TiMn2Al5 (space group I4/mmm) / r2SCAN / volume-normalised absorption cross-section of a small spherical particle in water over 400–700 nm: 13 μm²/μm³ / volume-normalised absorption cross-section of a small spherical particle in water over 700–1350 nm: 4.1 μm²/μm³
Cd2Cl5Rb (space group Cmcm) / HSE06 / calculated smallest valence-to-conduction band separation at the same k-point: 4.34 eV / calculated Eg (with SOC): 4.21 eV
C4Ge7Si (space group P3m1), neutral V_C (site 1 of 4), 36-atom simulation cell / r2SCAN / average nearest-neighbor outward relaxation at the defect site: -0.268 Å / maximum host-atom displacement: 1.497 Å
CdMg2O5Zn2 (space group R3m) / PBEsol / calculated min. direct gap: 0.607 eV
Ba2Si (space group Pnma) / r2SCAN / energy above hull (E_hull): 0.0 meV per atom / E_coh: 3.36 eV atom⁻¹ / crystal density: 4.34 g/cm^3
AsIn (space group P4/nmm) / rVV10 / lattice constant a: 4.679 Å / lattice constant c: 4.696 Å / crystal density: 6.128 g/cm^3 / average nearest-neighbor distance: 2.848 Å [lab value: AsIn (cubic -43m, F-43m): density = 5672 kg/m³, or 5.672 g/cm³]
Sr8PdAu2 (space group C2/m) / r2SCAN / Fermi-level density of states g(EF) in the presence of SOC: 0.64 per eV per atom
Ag2O7Ru2 (space group C2/m) / r2SCAN / linear pressure coefficient of Eg: -33.1 meV/GPa / calculated hydrostatic deformation potential of the gap (dE_g/dlnV): 1.89 eV / calculated aV (lowest direct gap): 1.56 eV / log-log slope of magnetic moment versus volume: 0.90 / K: 57.2 GPa
As2CoMn (space group P-3m1) / r2SCAN / Co quadrupolar coupling constant CQ (absolute value): 16.1 MHz / maximum cobalt nuclear quadrupole resonance (NQR) frequency: 3.44 MHz / main component Vzz of the EFG tensor at As: 4.68 ×10²¹ V/m² / asymmetry parameter of the electric field gradient at As: 0.01 / As quadrupolar coupling constant CQ (absolute value): 35.2 MHz / maximum arsenic nuclear quadrupole resonance (NQR) frequency: 17.6 MHz
Br4NbOTl (space group C2) / r2SCAN+rVV10 / elastic modulus c11: 27.4 GPa / elastic modulus c12: 9.7 GPa / elastic modulus c13: 9.3 GPa / elastic modulus c22: 67.7 GPa / elastic modulus c23: 15.8 GPa / elastic modulus c33: 45.9 GPa
Ge2MnSc2 (space group C2/m) / r2SCAN / mean Bader effective charge QB of Sc: 1.49 e / mean Bader effective charge QB of Mn: 0.06 e / mean Bader effective charge QB of Ge: -1.52 e
LaMgAgGe2 (space group I-4m2) / r2SCAN (remark: metallic, and in good metals electrons carry most of the heat) / B/G: 2.28 / longitudinal speed of sound: 4.26 km s⁻¹ / sound velocity vT (shear mode): 2.24 km s⁻¹ / vm: 2.51 km s⁻¹ / Debye temperature: 268 K / minimum lattice thermal conductivity κ_min: 0.63 W/m-K